{"formula": "trigonal barium cadmium tantalate", "sg": "P3̄m1", "xc": "DFT-r2SCAN", "ion-clamped dielectric constant": 4.38, "lowest Γ-point optical vibrational wavenumber [cm⁻¹]": 74, "maximum phonon frequency ω_max at Γ (with NAC) [cm⁻¹]": 833}
{"formula": "orthorhombic potassium tungsten nitride K₃WN₃", "sg": "Cmcm", "xc": "r²SCAN shifted to the HSE06 gap", "refractive index na at 589 nm": 2.25, "index of refraction along b at a wavelength of 589 nm": 2.16, "nc(589 nm)": 2.42}
{"formula": "orthorhombic BeSiN₂(100) with a tetragonal SnO₂(101) overlayer", "xc": "r²SCAN+rVV10 with HSE06 band edges", "VBO (SnO₂ relative to BeSiN₂) [eV]": -0.64, "CBO (SnO₂ relative to BeSiN₂) [eV]": -4.29}
{"formula": "tetragonal calcium palladium phosphide CaPd₄P₂", "sg": "P4₂/mnm", "xc": "DFT-r2SCAN", "450 nm reflectance [%]": 48, "550 nm reflectance [%]": 55, "633 nm reflectance [%]": 58, "650 nm reflectance [%]": 59}
{"formula": "antifluorite Mg2Sn", "sg": "Fm-3m", "case": "interstitial Sn", "xc": "DD-RSH-CAM", "remark": "further charges may be stable", "(2+/+) defect level above the top of the valence band [eV]": 0.06, "(2+/+) defect level below the bottom of the conduction band [eV]": 0.03, "(+/0) defect level above the top of the valence band [eV]": 0.09, "(+/0) defect level below the bottom of the conduction band [eV]": 0.00}
{"formula": "VO(SO4)·5H2O", "sg": "Pmn21", "xc": "DFT-HSE06", "magnitude of the largest V magnetic moment within atomic spheres [μB]": 0.72, "magnitude of the largest O magnetic moment within atomic spheres [μB]": 0.12}
{"formula": "Ti4CrRh3", "sg": "P4/mmm", "xc": "DFT-r2SCAN", "volume-normalised absorption cross-section of a small spherical particle in water over 400–700 nm [μm²/μm³]": 11, "volume-normalised absorption cross-section of a small spherical particle in water over 700–1350 nm [μm²/μm³]": 5.1}
{"formula": "GaAlO3", "sg": "Pna21", "xc": "DFT-r2SCAN", "Ga rms displacement from equilibrium along a, ⟨u_a²⟩^(1/2), at 298 K [Å]": 0.058, "√⟨u_b²⟩ of Ga at 298 K [Å]": 0.059, "Ga c-axis RMS displacement at 298 K [Å]": 0.063, "Al rms displacement from equilibrium along a, ⟨u_a²⟩^(1/2), at 298 K [Å]": 0.060, "√⟨u_b²⟩ of Al at 298 K [Å]": 0.069, "Al c-axis RMS displacement at 298 K [Å]": 0.064}
{"formula": "C11H16NO5P", "sg": "P21", "case": "(001) surface, ending in H over H and 2 C", "xc": "r²SCAN+rVV10", "change in distance of the outermost H atoms from the slab midplane on relaxation [Å]": 0.11}
{"formula": "CsPO3", "sg": "Pnma", "case": "electrons", "xc": "r²SCAN + SOC", "Seebeck coefficient α for a doping density of 1e+18/cm³ at 300 K [uV/K]": -399, "Seebeck coefficient α for a doping density of 1e+19/cm³ at 300 K [uV/K]": -209, "Seebeck coefficient α for a doping density of 1e+20/cm³ at 300 K [uV/K]": -66}
{"formula": "monoclinic sodium protactinium uranium oxide Na₂PaUO₆", "sg": "P2₁/c", "xc": "r²SCAN shifted to the HSE06 gap", "photon energy hν at the 1 per micron onset of direct absorption [eV]": 4.00, "calculated absorption onset energy minus bandgap [eV]": 0.11, "photon energy hν at the 10 per micron onset of direct absorption [eV]": 6.07, "direct optical absorption coefficient α at λ = 589 nm [per μm]": 0.00, "theoretical maximum power conversion efficiency of a 0.5 μm thick solar cell from direct absorption [%]": 0.0}
{"formula": "triclinic C₁₈H₃₄MnN₄O₁₄", "sg": "P1̄", "xc": "DFT-HSE06", "calculated electronic band gap [eV]": 3.48}
{"formula": "monoclinic Cu₄FeGe₂S₇", "sg": "C2", "xc": "DFT-r2SCAN", "enthalpy of formation [eV/atom]": -0.45}
{"formula": "TaRuFeAl", "sg": "F-43m", "xc": "N12", "Voigt–Reuss–Hill shear modulus [GPa]": 148.6, "polycrystalline Young's modulus (Hill) [GPa]": 371.8, "C11 [GPa]": 456.0, "C12 [GPa]": 145.7, "C44 [GPa]": 144.3}
{"formula": "tetragonal Ca-Au-Ga-Al compound CaAu₂GaAl", "sg": "P4/nmm", "xc": "DFT-r2SCAN", "rigidity modulus [GPa]": 27.7, "Young's modulus E [GPa]": 75.1, "lateral contraction ratio ν": 0.36, "ρ [g/cm^3]": 8.74, "B [GPa]": 86.9, "universal anisotropy index A^U": 0.19}
{"formula": "cubic perovskite thallium manganese chloride", "sg": "Pm3̄m", "xc": "r²SCAN+U+rVV10", "net magnetic moment μ [Bohr magnetons per atom]": 0.00}
{"formula": "MoPt12In3", "sg": "P4/mmm", "xc": "DFT-r2SCAN", "enthalpy of formation [eV/atom]": -0.41}
{"formula": "rhombohedral rhodium indium tin sulfide Rh₃InSnS₂", "sg": "R3̄m", "xc": "DFT-r2SCAN", "EFG Vzz (Sn) [×10²¹ V/m²]": -29.9, "EFG asymmetry (Sn)": 0.00, "EFG Vzz (S) [×10²¹ V/m²]": -4.83, "EFG asymmetry (S)": 0.00, "magnitude of the S quadrupole coupling constant [MHz]": 8.10, "highest ν_NQR(S) [MHz]": 4.05}
{"formula": "hexagonal V₄AlC₂As", "sg": "P6̄m2", "xc": "DFT-r2SCAN", "ρλ figure of merit along the worst transport axis [×10⁻¹⁶ Ω m²]": 71.2}
{"formula": "C7H4NO4Rh", "sg": "P21/c", "xc": "r²SCAN+rVV10", "⟨V_Bader⟩(N) [Å3]": 9.3, "⟨V_Bader⟩(H) [Å3]": 5.9, "⟨V_Bader⟩(Rh) [Å3]": 17.8, "⟨V_Bader⟩(C) [Å3]": 9.9, "⟨V_Bader⟩(O) [Å3]": 16.8}
{"formula": "SrCu2SbAs", "sg": "P4/nmm", "xc": "DFT-r2SCAN", "absorptive part of the interband relative permittivity at 3 eV": 14, "absorptive part of the interband relative permittivity at 5 eV": 8.0}
{"formula": "Cu3Si", "sg": "Cmcm", "xc": "DFT-r2SCAN", "volume [Å^3/atom]": 11.6}
{"formula": "La3Pt2", "sg": "R-3m", "xc": "r²SCAN+rVV10", "real dielectric function ε1(633 nm)": -9.0, "optical dielectric constant (imaginary part, 633 nm)": 14}
{"formula": "monoclinic lithium manganese oxide Li₃Mn₃O₈", "sg": "C2/c", "case": "V(O)⁰ defect, O-rich", "xc": "DFT-r2SCAN", "formation enthalpy [eV]": 0.53}
{"formula": "tetragonal Sr-La-Y compound SrLa₁₄Y", "sg": "P4/mmm", "xc": "DFT-r2SCAN", "remark": "metallic, and in good metals electrons carry most of the heat", "bulk modulus divided by modulus of rigidity": 1.51, "compressional wave velocity [km/s]": 2.74, "transverse wave speed cT [km/s]": 1.62, "average speed of sound [km/s]": 1.80, "Debye temperature [K]": 158, "κL,min [W/(m·K)]": 0.29}
{"formula": "La2CoNi3As4", "sg": "P-4m2", "xc": "DFT-r2SCAN", "N(EF) [per eV per atom]": 0.26}
{"formula": "ScCmO4", "sg": "P4/mmm", "xc": "DFT-r2SCAN", "absorptive part of the interband relative permittivity at 3 eV": 2.1, "absorptive part of the interband relative permittivity at 5 eV": 2.8}
{"formula": "tetragonal LuFeNO", "sg": "P4/mmm", "case": "spins 90° spiral", "xc": "AM05", "net magnetic moment μ [Bohr magnetons per atom]": 0.00}
{"formula": "antifluorite lithia", "case": "+2.4% biaxial strain in the (110) plane", "xc": "r²SCAN+D3(BJ)-ATM", "calculated minimum direct band gap [eV]": 5.968}
{"formula": "tetragonal Bi₂O₂Se(103) with a cubic Ar(110) overlayer", "xc": "r²SCAN+rVV10 with HSE06 band edges", "VBO (Ar relative to Bi₂O₂Se) [eV]": -5.65, "CBO (Ar relative to Bi₂O₂Se) [eV]": 3.81}
{"formula": "Ti4TaC5", "sg": "I4/m", "xc": "DFT-r2SCAN", "absorptive part of the interband relative permittivity at 0.5 eV": 11, "absorptive part of the interband relative permittivity at 0.75 eV": 7.6, "absorptive part of the interband relative permittivity at 1 eV": 7.6, "absorptive part of the interband relative permittivity at 1.25 eV": 8.0, "absorptive part of the interband relative permittivity at 1.5 eV": 9.4, "absorptive part of the interband relative permittivity at 2 eV": 16}
{"formula": "P-1 Te3SeO8(001) on P213 RuSi(110)", "xc": "r²SCAN+rVV10 with HSE06 band edges", "VBO (Te₃SeO₈ relative to RuSi) [eV]": -2.02, "CBO (Te₃SeO₈ relative to RuSi) [eV]": 1.20}